With DFT-r2SCAN, we obtain for Ta-vacancy-assisted migration of Ta-site Si in bcc Ta [Im3̄m, No. 229] a barrier to long-range migration in three dimensions of 0.92 eV, a max. ETS over solute jumps of 0.82 eV, an activation energy of the diffusion coefficient of 3.44 eV, a formation energy ΔEf per vacancy of 3.05 eV and a solute-vacancy binding energy (positive when binding is favorable) of 0.52 eV.
With DFT-r2SCAN, we obtain for interstitial Al (Alᵢ) diffusion in orthorhombic Si₂N₂O (q = +3) (remark: this method missed its lab check) a migration energy Em parallel to [0 0 1] of 0.82 eV.
Calculations on interstitial Ar (Arᵢ) diffusion in tetragonal SrTiO₃ [I4/mcm, No. 140] (q = 0) with DFT-HSE06 yield a (1 1̄ 0) in-plane migration barrier of 0.82 eV.
With DFT-HSE06, we obtain for Mg migration by the vacancy mechanism in ZnO [P63mc] (wurtzite, on Zn's site, paired with a vacancy of Zn, charge -2) a (0 0 1) in-plane migration barrier of 1.06 eV and a max. ETS over solute jumps of 0.97 eV.